Simulation summary

Within HSE06, Sr₂AsI (R-3m) (uniaxial strain ε = +1.5% along [1-100]) is found to have a wavenumber of the lowest-lying optical phonon at the Brillouin zone centre (negative if imaginary) of 50.48 1/cm.
Na₂ZnSnSeS₃ (Cm) was studied in r2SCAN, where its wavenumber of the lowest-lying optical phonon at the Brillouin zone centre (negative if imaginary) equals 64.80 1/cm, its average high-frequency dielectric constant equals 4.414 and its orientationally averaged refractive index in the long-wavelength limit equals 2.101.
SnSiGe₂ (P3m1) (ε = +4.5% along [1-100], all other strain components zero) was studied in GFN1-xTB (tight binding), where its wavenumber of the lowest-lying optical phonon at the Brillouin zone centre (negative if imaginary) equals 27.34 1/cm.
TaRuCoZn (F-43m) was studied in r2SCAN, where its wavenumber of the lowest-lying optical phonon at the Brillouin zone centre (negative if imaginary) equals 177.9 1/cm.
Mg₂SnS₃O (Cm) (+5.4% shear, axes [001] and [010]) was studied in r2SCAN, where its wavenumber of the lowest-lying optical phonon at the Brillouin zone centre (negative if imaginary) equals 85.00 1/cm.
BaCdLa₂O₅ (Immm) (using the BaMgLa₂O₅ cell parameters) was studied in r2SCAN+D3(BJ)-ATM, where its wavenumber of the lowest-lying optical phonon at the Brillouin zone centre (negative if imaginary) equals -214.3 1/cm, its average high-frequency dielectric constant equals 4.458 and its orientationally averaged refractive index in the long-wavelength limit equals 2.111.
Within r2SCAN, Al₆As₅Sb (C222) (pressurized to 3 GPa) is found to have a wavenumber of the lowest-lying optical phonon at the Brillouin zone centre (negative if imaginary) of 82.06 1/cm, an average κ_L at room temperature of 53.51 W/mK and a κ_l,avg (300 K, no isotope scattering) of 54.08 W/mK.
Pd₇Sb (Fm-3m) was studied in PBEsol, where its wavenumber of the lowest-lying optical phonon at the Brillouin zone centre (negative if imaginary) equals 53.02 1/cm, its λ_ep equals 0.291 and its mean free path of electrons at room temperature equals 4.176 nm.
Within rVV10, WTiMo2Te8 (Pmm2) is found to have a wavenumber of the lowest-lying optical phonon at the Brillouin zone centre (negative if imaginary) of 22.10 1/cm.
CdGaAlSSe3 (P1) (+1% biaxial strain in the (001) plane) was studied in HSE12, where its wavenumber of the lowest-lying optical phonon at the Brillouin zone centre (negative if imaginary) equals 67.31 1/cm.
Within MACE-MPA-0 (machine-learned potential), YRu2GeAs (I4mm) is found to have a wavenumber of the lowest-lying optical phonon at the Brillouin zone centre (negative if imaginary) of 96.32 1/cm.
Sr₂Ru₄Si₃Ge (Amm2) (pressurized to 2.5 GPa) was studied in r2SCAN, where its wavenumber of the lowest-lying optical phonon at the Brillouin zone centre (negative if imaginary) equals 122.1 1/cm.
Within HSE06, HgZnSeS (Cc) (uniaxial strain ε = -2.4% along [010]) is found to have a wavenumber of the lowest-lying optical phonon at the Brillouin zone centre (negative if imaginary) of 35.83 1/cm.
Within PET-OMAD-S (machine-learned potential), Li₂MgZnAs₂ (P-4m2) is found to have a wavenumber of the lowest-lying optical phonon at the Brillouin zone centre (negative if imaginary) of 92.64 1/cm.
Within HSE06, MnCo₂Ge (Fm-3m) (pressurized to 5 GPa) is found to have a wavenumber of the lowest-lying optical phonon at the Brillouin zone centre (negative if imaginary) of 226.1 1/cm.
Ni₂RhAl (P4/mmm) (using the Pt₂RhAl cell parameters) was studied in PBEsol, where its wavenumber of the lowest-lying optical phonon at the Brillouin zone centre (negative if imaginary) equals 120.0 1/cm.
Within MACE-MPA-0 (machine-learned potential), Ag2HgSnS4 (I-42m) (-1% uniaxial strain along [001]) is found to have a wavenumber of the lowest-lying optical phonon at the Brillouin zone centre (negative if imaginary) of 31.29 1/cm.
Within HSE06, ScZr₂N (Cmmm) is found to have a wavenumber of the lowest-lying optical phonon at the Brillouin zone centre (negative if imaginary) of 153.1 1/cm.
Ba₂Ca₂Au₄As₃P (Cm) (pressurized to 3 GPa) was studied in PET-MAD-S 1.6 (machine-learned potential), where its wavenumber of the lowest-lying optical phonon at the Brillouin zone centre (negative if imaginary) equals 48.84 1/cm.
Within PBEsol, η-AuSn₄ (Ccce) ((010) in-plane biaxial strain of -0.8%) is found to have a wavenumber of the lowest-lying optical phonon at the Brillouin zone centre (negative if imaginary) of 32.79 1/cm.
Within PBEsol, NbCr2C2 (R-3m) (-0.75% uniaxial strain along [1-100]) is found to have a wavenumber of the lowest-lying optical phonon at the Brillouin zone centre (negative if imaginary) of 146.4 1/cm.
Within PBEsol, Ga₂AlAs₃ (C222₁) is found to have a wavenumber of the lowest-lying optical phonon at the Brillouin zone centre (negative if imaginary) of 70.55 1/cm.
CdCN₂ (R-3m) (+2.4% shear, axes [11-20] and [1-100]) was studied in r2SCAN+D3(BJ), where its wavenumber of the lowest-lying optical phonon at the Brillouin zone centre (negative if imaginary) equals 195.6 1/cm, its average high-frequency dielectric constant equals 4.153 and its orientationally averaged refractive index in the long-wavelength limit equals 2.038.
Nb2AuC (R-3m) (+1.5% biaxial strain in the (10-10) plane) was studied in HSE06, where its wavenumber of the lowest-lying optical phonon at the Brillouin zone centre (negative if imaginary) equals 70.13 1/cm.
Within PET-OMAD-S (machine-learned potential), ZrPdAg (I4mm) is found to have a wavenumber of the lowest-lying optical phonon at the Brillouin zone centre (negative if imaginary) of 132.5 1/cm.
Within PET-OMAD-S (machine-learned potential), CaZnGa₂Al (I-4m2) (+3% biaxial (001) strain at constant perpendicular cell length) is found to have a wavenumber of the lowest-lying optical phonon at the Brillouin zone centre (negative if imaginary) of 61.20 1/cm.
Sn5Pb4Si3 (P3m1) (on the lattice of Sn5Ge4Si3) was studied in r2SCAN, where its wavenumber of the lowest-lying optical phonon at the Brillouin zone centre (negative if imaginary) equals -30.61 1/cm.
Within HSE06+D3(BJ), VTe₂ (P-3m1) (+1.2% shear, axes [1-100] and [0001]) is found to have a wavenumber of the lowest-lying optical phonon at the Brillouin zone centre (negative if imaginary) of 105.3 1/cm.
Within PBEsol, MgZnSeS (I41md) is found to have a wavenumber of the lowest-lying optical phonon at the Brillouin zone centre (negative if imaginary) of -60.79 1/cm.
Within PBEsol, MoMn₂Pt (P4/mmm) is found to have a wavenumber of the lowest-lying optical phonon at the Brillouin zone centre (negative if imaginary) of 125.8 1/cm.
RbNaCu2Se2 (P-3m1) was studied in PET-OMat-S (machine-learned potential), where its wavenumber of the lowest-lying optical phonon at the Brillouin zone centre (negative if imaginary) equals 44.71 1/cm.
Within MACE-MPA-0 (machine-learned potential), Co₄Si (I4/m) (uniaxial strain ε = -1.5% along [001]) is found to have a wavenumber of the lowest-lying optical phonon at the Brillouin zone centre (negative if imaginary) of 168.8 1/cm.